Calculated properties

chalcopyrite cadmium silicon diphosphide, electrons in the conduction band by r2SCAN with spin–orbit coupling -> thermoelectric power at 300 K and a carrier density of 1e+18 cm⁻³ -367 μV/K, thermoelectric power at 300 K and a carrier density of 1e+19 cm⁻³ -181 μV/K, thermoelectric power at 300 K and a carrier density of 1e+20 cm⁻³ -63 μV/K, thermoelectric power at 300 K and a carrier density of 1e+21 cm⁻³ -32 μV/K